Formula, Space group, Case, Theory, Remark, Result
GdBa2SbO6, "P4/mmm, no. 123", "P4/mmm ordering, 67% unlike pairs", HSE06, -, highest spin magnetic moment among all atomic sites 6.825 μB
ordered CdTe0.75Se0.25, "Pmm2, no. 25", "point defect In_{Cd}, Wyckoff site 1a, x = 0, y = 0, z = 0", r2SCAN+rVV10 with HSE06 band edges, -, donor level (+1/0) above E_v 1.38 eV; donor level (+1/0) below E_c 0.01 eV
rubidium hexaboride, "Pm-3m, no. 221", -, "r2SCAN, harmonic", -, "frequency of the lowest-lying optic mode at the Brillouin-zone centre (r²SCAN, imaginary taken as negative) 208 1/cm; max. phonon frequency at q = 0 (r2SCAN, without NAC) 1152 1/cm; lowest r2SCAN phonon frequency at zone-boundary points q = G/2 (negative if imaginary) 136 1/cm; most negative vibrational frequency with the r2SCAN meta-GGA (0 if all frequencies are real) 0 1/cm; max. phonon freq. (r2SCAN) 1152 1/cm; average phonon frequency (r2SCAN) 541 1/cm"
SnGe3, I-42d, "(110) surface, 10.4 Å film, hydrogen-capped", LDA, -, surface electron affinity χ 4.04 eV
WCu metallic glass (atomic ratio W:Cu = 77:23), -, -, r2SCAN, a learned potential made the glass; some cells are partly ordered, density d 16.9 g/cm³
Cu2BiAgF8, "I422, no. 97", -, r2SCAN, -, electron effective mass m* 16.00 m_0
ordered Ta0.5Nb0.5O2, "I41md, no. 109", -, r2SCAN, -, m*_DOS (electrons) 6.8 m_0; conduction-band effective DOS at 300 K 4.5e+20 cm^-3; energy of the next conduction band above the lowest one 0.00 eV; m_h 1.6 m_0; m_dh* 5.4 m_0; effective density of states for holes at T = 300 K 3.1e+20 cm^-3
CuSmCaO3Cl, "P4/nmm, no. 129", -, r2SCAN+U, -, principal component of the electric field gradient at the calcium site 0.37 ×10²¹ V/m²; EFG asymmetry (Ca) 0.00; Ca quadrupolar coupling constant C_Q (absolute value) 0.368 MHz; highest Ca NQR frequency 0.079 MHz; principal component of the electric field gradient at the copper site -7.68 ×10²¹ V/m²; EFG asymmetry (Cu) 0.00
Cs2ThTe3, C2/m, -, r2SCAN+rVV10, -, volume per atom 45.0 Å3/atom
InPt2Ca6, "Immm, no. 71", -, r2SCAN, -, C11 61.3 GPa; C12 26.8 GPa; C13 24.0 GPa; C22 57.1 GPa; C23 25.6 GPa; C33 71.3 GPa
IrLa2S, "R-3m, no. 166", -, r2SCAN+rVV10, "metallic, and in good metals electrons carry most of the heat", Pugh's ductility index (B/G) 2.26; v_l 4.03 km s⁻¹; speed of sound (transverse waves) 2.13 km s⁻¹; average sound velocity 2.38 km s⁻¹; θ_Debye 239 K; glass limit of κ_lat 0.52 W/m-K
Ir2Zr3Si3, "Cmcm, no. 63", -, r2SCAN, -, volume-normalized absorption cross section of a small nanosphere in water (400–700 nm) 11 μm²/μm³; volume-normalized absorption cross section of a small nanosphere in water (700–1350 nm) 5.3 μm²/μm³
BeHgTe2, "Pna21, no. 33", -, r2SCAN+rVV10, without LO-TO splitting, highest optical phonon frequency at Γ 459 1/cm
AlFe16Ti8Si7, "Fm-3m, no. 225", -, r2SCAN, -, incompressibility 246 GPa
Be5CuO6, "P42/mmc, no. 131", -, r2SCAN+U, -, ρ_calc 3.81 g/cm³; decomposition energy ΔE_d (compound minus competing phases) 21 meV/atom
Y2IrGeSi, C2/m, -, r2SCAN, -, principal component of the electric field gradient at the germanium site 9.30 ×10²¹ V/m²; EFG asymmetry (Ge) 0.96; Ge quadrupolar coupling constant C_Q (absolute value) 44.1 MHz; highest Ge NQR frequency 6.77 MHz; principal component of the electric field gradient at the silicon site 2.73 ×10²¹ V/m²; EFG asymmetry (Si) 0.89
Ta2O3Cl3, "Amm2, no. 38", -, HSE06, -, volume per atom 27.8 Å3/atom
ZnCaSbH, "R3m, no. 160", "(11-20) surface plane, 8.6 Å thick", r2SCAN, -, surface energy per unit area 0.53 J/m2
elemental bromine, "Cmce, no. 64", P = 1 GPa, r2SCANh, -, theoretical E_gap 2.58 eV
UY3Li4S8, "R-3m, no. 166", -, r2SCAN, -, n(Y 4d) per atom summed over filled states 1.8; n(U 6d) per atom summed over filled states 2.1; n(U 5f) per atom summed over filled states 3.1; DOS-weighted average of E − E_F over occupied U 5f states -0.70 eV; n(S 3p) per atom summed over filled states 4.9; DOS-weighted average of E − E_F over occupied S 3p states -4.04 eV
PtCoY2Si4, "Amm2, no. 38", -, r2SCAN, -, plasma frequency ω_p 4.62 eV; √⟨v_F²⟩ 5.66 ×10⁵ m/s; ρλ 14.2 ×10⁻¹⁶ Ω m²; smallest principal plasma frequency 2.66 eV; Drude plasma energy (maximum over directions) 5.50 eV; resistivity scaling figure of merit ρλ for the best axis 9.90 ×10⁻¹⁶ Ω m²
ZrZn2Ga, P4/mmm, -, r2SCAN, -, D(E_F) 0.29 per eV per atom
PtRb2C2, "P-3m1, no. 164", T = 300 K, r2SCAN, -, 50% quantile of the κ_L-weighted phonon frequency distribution 78 1/cm; 90% quantile of the κ_L-weighted phonon frequency distribution 324 1/cm
MgYGe, "Pnma, no. 62", -, r2SCAN, -, rigidity modulus 50.8 GPa; tensile modulus 123 GPa; Poisson's ratio (μ) 0.21; ρ_calc 4.67 g/cm³; bulk modulus 70.5 GPa; Ranganathan–Ostoja-Starzewski anisotropy index 0.23